Task: estimate the r²SCAN shifted to the HSE06 gap result for Cu2U3Se7 (copper uranium selenide) in P6_3.
Answer: refractive index for 589 nm light polarised normal to the c axis 3.46 and refractive index along the c axis at 589 nm 3.54

Q: What does r²SCAN+rVV10 shifted to the HSE06 gap give for C26H24Cl2CoN4O8 in P-1?
A: The RI at 589 nm (30° from the c axis) is 1.64, the refractive index at 589 nm in a direction 38° from the b axis is 1.69 and the real part of the refractive index at 589 nm with the electric field 30° off the a axis is 1.89.

Q: What does r²SCAN+rVV10 shifted to the HSE06 gap give for C26H32N2O2 in P1?
A: The RI at 589 nm (39° from the c axis) is 1.57, the real part of the refractive index at 589 nm with the electric field 17° off the a axis is 1.81 and the refractive index at 589 nm in a direction 25° from the b axis is 2.01.

Q: What does r²SCAN shifted to the HSE06 gap give for La2OS2 in P2_1/c?
A: The real part of the refractive index at 589 nm with the electric field 33° off the a axis is 2.43, the refractive index for 589 nm light polarised parallel to the b-axis is 2.48 and the RI at 589 nm (25° from the c axis) is 2.49.

Q: What does r²SCAN shifted to the HSE06 gap give for CdGa4As4S in R3m?
A: The refractive index for 589 nm light polarised normal to the c axis is 3.53 and the refractive index along the c axis at 589 nm is 3.49.

Task: estimate the r²SCAN+rVV10 shifted to the HSE06 gap result for K3BS3 in P21/c.
Answer: real part of the refractive index at 589 nm with the electric field 19° off the a axis 1.88, refractive index for 589 nm light polarised parallel to the b-axis 1.91 and RI at 589 nm (44° from the c axis) 2.00

Task: estimate the r²SCAN+rVV10 shifted to the HSE06 gap result for K2MgBr2Cl2 in I4/mmm.
Answer: refractive index for 589 nm light polarised normal to the c axis 1.69 and refractive index along the c axis at 589 nm 1.71

Q: What does r²SCAN shifted to the HSE06 gap give for Ag2P3 in C2/m?
A: The real part of the refractive index at 589 nm with the electric field 15° off the a axis is 3.95, the refractive index for 589 nm light polarised parallel to the b-axis is 4.24 and the RI at 589 nm (34° from the c axis) is 4.55.

Task: estimate the r²SCAN shifted to the HSE06 gap result for Na2CeYS4 (sodium cerium yttrium sulfide) in P2/m.
Answer: refractive index at 589 nm normal to the ab plane 2.04, refractive index along the a axis at 589 nm 2.16 and refractive index for 589 nm light polarised parallel to the b-axis 2.16

Q: What does r²SCAN+rVV10 shifted to the HSE06 gap give for Cs2Ag2TiSe4 in C222?
A: The refractive index along the a axis at 589 nm is 2.57, the refractive index for 589 nm light polarised parallel to the b-axis is 2.49 and the refractive index along the c axis at 589 nm is 2.54.

Q: What does r²SCAN shifted to the HSE06 gap give for PbSb2O6-type SrSb2O6 in P-31m?
A: The refractive index for 589 nm light polarised normal to the c axis is 1.83 and the refractive index along the c axis at 589 nm is 1.78.

Q: What does r²SCAN+rVV10 shifted to the HSE06 gap give for Cd4ZnSe5 (cadmium zinc selenide) in R3m?
A: The refractive index for 589 nm light polarised normal to the c axis is 2.69 and the refractive index along the c axis at 589 nm is 2.74.

Task: estimate the r²SCAN shifted to the HSE06 gap+SOC result for KPb2P5O15 in Pc.
Answer: refractive index along the a axis at 589 nm 1.74, refractive index for 589 nm light polarised parallel to the b-axis 1.75 and refractive index at 589 nm normal to the ab plane 1.75

Q: What does r²SCAN+rVV10 shifted to the HSE06 gap give for Ba2PmInS5 (barium promethium indium sulfide) in Cmc2_1?
A: The refractive index along the a axis at 589 nm is 2.49, the refractive index for 589 nm light polarised parallel to the b-axis is 2.44 and the refractive index along the c axis at 589 nm is 2.46.

Task: estimate the r²SCAN+rVV10 shifted to the HSE06 gap result for BaS2F10 in C2/c.
Answer: real part of the refractive index at 589 nm with the electric field 17° off the a axis 1.53, refractive index for 589 nm light polarised parallel to the b-axis 1.57 and RI at 589 nm (35° from the c axis) 1.63

Q: What does r²SCAN+rVV10 shifted to the HSE06 gap give for C10H11N3O2 in P-1?
A: The real part of the refractive index at 589 nm with the electric field 33° off the a axis is 1.53, the refractive index at 589 nm in a direction 6° from the b axis is 2.07 and the RI at 589 nm (31° from the c axis) is 2.21.

Task: estimate the r²SCAN+rVV10 shifted to the HSE06 gap result for C17H18O3S in P-1.
Answer: real part of the refractive index at 589 nm with the electric field 49° off the a axis 1.70, refractive index at 589 nm in a direction 22° from the b axis 1.78 and RI at 589 nm (31° from the c axis) 1.92

Q: What does r²SCAN shifted to the HSE06 gap give for Sr5NpN5 (strontium neptunium nitride) in C2?
A: The refractive index at 589 nm in a direction 3° from the b axis is 2.32, the RI at 589 nm (11° from the c axis) is 3.01 and the real part of the refractive index at 589 nm with the electric field 30° off the a axis is 3.23.

Task: estimate the r²SCAN+rVV10 shifted to the HSE06 gap result for C32H30S2 in P-1.
Answer: refractive index at 589 nm in a direction 30° from the b axis 1.72, RI at 589 nm (45° from the c axis) 1.96 and real part of the refractive index at 589 nm with the electric field 28° off the a axis 2.37

Task: estimate the r²SCAN shifted to the HSE06 gap result for KRhVS3 (potassium rhodium vanadium sulfide) in P2_1/m.
Answer: 589 nm index of refraction with vibration direction nearly normal to (001) 3.45, refractive index for 589 nm light polarised parallel to the b-axis 2.39 and real part of the refractive index at 589 nm with the electric field 9° off the a axis 2.93

Task: estimate the r²SCAN shifted to the HSE06 gap result for BiO2 (bismuth oxide) in C2/c.
Answer: refractive index for 589 nm light polarised parallel to the b-axis 2.53, RI at 589 nm (42° from the c axis) 2.60 and real part of the refractive index at 589 nm with the electric field 24° off the a axis 2.69

Q: What does r²SCAN+rVV10 shifted to the HSE06 gap give for KYSiSe4 in P2_1?
A: The 589 nm index of refraction with vibration direction nearly normal to (001) is 2.36, the refractive index for 589 nm light polarised parallel to the b-axis is 2.44 and the real part of the refractive index at 589 nm with the electric field 3° off the a axis is 2.50.

Q: What does r²SCAN shifted to the HSE06 gap give for Cu2TiS3 (copper titanium sulfide) in C2/m?
A: The refractive index for 589 nm light polarised parallel to the b-axis is 3.76, the real part of the refractive index at 589 nm with the electric field 24° off the a axis is 3.96 and the RI at 589 nm (20° from the c axis) is 4.22.

Task: estimate the r²SCAN+rVV10 shifted to the HSE06 gap result for C16H12N2O4S in P-1.
Answer: real part of the refractive index at 589 nm with the electric field 52° off the a axis 1.54, real part of the refractive index at 589 nm with the electric field 40° off the a axis 2.07 and RI at 589 nm (26° from the c axis) 2.27